Simulation summary

Formula & Symmetry & Method & Result \\
\hline
La1 Si4 Y1 & P6/mmm, #191 & DFT (r2SCAN) & cell volume V (Z = 1) 121.8 Å³ \\
Mg3Pd & P63/mmc & DFT (r2SCAN) & cell volume V (Z = 2) 155.1 Å³ \\
Fe2 O5 P1 & C2/c, #15 & hybrid DFT (HSE06) & conventional cell volume (Z = 4) 357.8 Å³; volume per atom 11.18 Å³ \\
NbWO4 & Cmmm & DFT-PBEsol & unit cell volume 136.0 Å³; number of formula units Z 2 \\
thulium orthoniobate & C2/c, #15 & DFT (r2SCAN) & unit cell volume 284.9 Å³; number of formula units Z 4 \\
La2Cu3Pd3Ni4 & Cmmm & MACE-MPA-0 (machine-learned potential) & volume of the conventional unit cell (Z = 2) 390.9 Å³ \\
Cr1 Ni5 & P$\bar{6}$2m, #189 & DFT (r2SCAN) & conventional cell volume 65.40 Å³; number of formula units Z 1; volume per atom 10.90 Å³ \\
Cs1 Np1 Se1 Te1 & R3m, #160 & r²SCAN+rVV10 & volume of the unit cell (hexagonal axes, 12 atoms) 449.4 Å³; volume per atom 37.45 Å³ \\
Hf6 Se5 Te7 & Pm, #6 & rev-vdW-DF2 & volume of the conventional unit cell 509.5 Å³; number of formula units Z 1 \\
Ga2 Hg1 & Fm$\bar{3}$m, #225 & DFT (r2SCAN) & unit cell volume 263.3 Å³; number of atoms in the cell 12; volume per atom 21.94 Å³ \\
Ta2W3Sn2 & I4/mmm & DFT (r2SCAN) & conventional cell volume 272.9 Å³; number of formula units Z 2 \\
rock-salt baria & - & PBE+D3(BJ) & unit-cell volume (8 atoms) 175.3 Å³ \\
Al2 N3 Sc1 & Imm2, #44 & PET-OMat-S+D3(BJ) (machine-learned potential) & unit cell volume (Z = 2) 139.5 Å³; volume per atom 11.62 Å³ \\
InGa3P2Sb2 & Cc & DFT (r2SCAN) & volume of the unit cell 825.3 Å³; number of formula units Z 4 \\
zinc-blende SiGe & F$\bar{4}$3m, #216 & DFT (r2SCAN) & conventional cell volume 170.4 Å³; number of formula units Z 4; volume per atom 21.30 Å³ \\
Cu2CdSnTe2Se2 & Fmm2 & DFT (r2SCAN) & unit-cell volume 873.9 Å³; number of atoms in the cell 32 \\
Al4 Ir5 Ru1 Ta2 & I4/mmm, #139 & DFT-PBEsol & cell volume V 337.2 Å³; number of atoms in the cell 24; volume per atom 14.05 Å³ \\
tetragonal iron disilicide & - & SevenNet-l3i5 (machine-learned potential) & unit-cell volume (Z = 1) 37.63 Å³; volume per atom 12.54 Å³ \\
Rb2LuIO6 & Fm-3m & DFT (r2SCAN) & volume of the unit cell (Z = 4) 561.2 Å³ \\
ZrTiPd2Si2 & P-4m2 & r²SCAN+D3(BJ) & cell volume V 104.5 Å³; number of formula units Z 1 \\
Li1 Na1 S1 Se1 Zn1 & Cm, #8 & LDA+U & unit cell volume (Z = 4) 360.8 Å³; volume per atom 18.04 Å³ \\
Hf1 N3 Ti2 & C2/m, #12 & DFT (LDA) & volume of the unit cell (24 atoms) 238.0 Å³ \\
Cr2 F7 O2 Rb3 & C2/c, #15 & PBE+U & unit cell volume 969.4 Å³; number of atoms in the cell 56 \\
Bi1 Pd2 & Cmc2$_{1}$, #36 & PET-MAD-S 1.6 (machine-learned potential) & volume of the unit cell 460.7 Å³; number of atoms in the cell 24; volume per atom 19.19 Å³ \\